Simulation summary

When NaTl-type LiIn is calculated with optB86b-vdW, the unit-cell edge length a is 6.836 Å. Experimentally, it has a = 6.8 Å (B32).

When ThRhSi3 (#107) is calculated with DFT (r2SCAN), the imaginary part of the interband dielectric function at 0.5 eV is 60, the imaginary part of the interband dielectric function at 0.75 eV is 36, the imaginary part of the interband dielectric function at 1 eV is 24, the imaginary part of the interband dielectric function at 1.25 eV is 24, the imaginary part of the interband dielectric function at 1.5 eV is 24 and the imaginary part of the interband dielectric function at 2 eV is 25.

When La3P2O (#62) is calculated with DFT (r2SCAN), the E_f is -2.19 eV per atom.

When the Eu2Os3B5 (20-1) surface (#5) (outermost layer a half layer of B, subsurface Eu) is calculated with DFT (r2SCAN), the μ_loc (topmost Eu atoms) is 6.77 μ_B.

We ran DFT (r2SCAN) on Hf2Ta2Pd (I4/mmm) and found that its incompressibility is 163 GPa.

When AgCoF3 (#12) is calculated with r²SCAN+U, the b-axis hole mass mh,b is 1.7 mₑ and the hole mass parallel to the c-axis is 4.0 mₑ.

When P-6m2 WN(10-10) on I-4 InPS4(100) is calculated with r²SCAN+rVV10, the shortest interfacial contact distance is 3.09 Å and the interface dipole barrier is 0.20 eV.

We ran r²SCAN+rVV10 on amorphous Se0.64Ge0.36 (remark: a learned potential made the glass; this method failed its lab check; its conductivities tend to be low) and found that its diffuson thermal conductivity (Allen-Feldman) at room temperature is 0.164 W m⁻¹ K⁻¹ and its thermal diffusivity at room temperature is 0.127 mm²/s.